First-principles data

## Cs4PtSn9 (P2/c)
r²SCAN+rVV10 results
energy of formation: -0.33 eV/atom

## Y3AsTe3 (P63/m)
r²SCAN+rVV10 results
energy above hull: 125 meV/atom
cohesive energy: 4.97 eV/atom
density: 4.72 g/cm³
formation energy with spin-orbit coupling: -1.595 eV/atom